Calculated properties

ScLiSe<sub>2</sub> (No. 113) by HSE06 hybrid DFT -> conventional cell volume (8 atoms) 167.6 Å³
tetragonal WSi2 (I4/mmm) by GGA-PBEsol -> conventional cell volume (6 atoms) 80.08 Å³
delta-WN (No. 187) by PET-OMat-S (machine-learned potential) -> conventional cell volume 20.73 Å³, number of formula units Z 1
CdIrF<sub>6</sub> (No. 148) by HSE06 hybrid DFT -> conventional cell volume (hexagonal axes, 24 atoms) 363.7 Å³, volume per atom 15.15 Å³
YIn<sub>4</sub>N<sub>5</sub> (No. 87) by PET-OMAD-S (machine-learned potential) -> conventional cell volume 258.9 Å³, number of formula units Z 2
InAl<sub>3</sub>P<sub>2</sub>As<sub>2</sub> (No. 8) by rSCAN -> conventional cell volume 365.3 Å³, number of formula units Z 2, volume per atom 22.83 Å³
Fe<sub>3</sub>Co<sub>3</sub>O<sub>8</sub> (No. 166) by SevenNet-0 (machine-learned potential) -> conventional cell volume (hexagonal axes, Z = 3) 457.2 Å³
TaNi<sub>4</sub>P<sub>2</sub> (No. 136) by r2SCAN meta-GGA -> conventional cell volume 161.1 Å³, number of formula units Z 2
ZrTiCo<sub>2</sub>Sb<sub>2</sub> (No. 115) by PET-OMat-S+D3(BJ) (machine-learned potential) -> conventional cell volume 104.1 Å³, number of formula units Z 1
HgIrF6 (R-3) by r²SCAN+D3(BJ) -> conventional cell volume (hexagonal axes) 336.1 Å³, number of atoms in the cell 24, volume per atom 14.00 Å³
C<sub>10</sub>H<sub>9</sub>BrN<sub>4</sub>S (No. 2) by r²SCAN+rVV10 -> conventional cell volume 545.5 Å³, number of atoms in the cell 50, volume per atom 10.91 Å³
MgCd<sub>2</sub>Se<sub>3</sub> (No. 186) by PET-OMAD-S+D3(BJ) (machine-learned potential) -> conventional cell volume (12 atoms) 319.3 Å³, volume per atom 26.61 Å³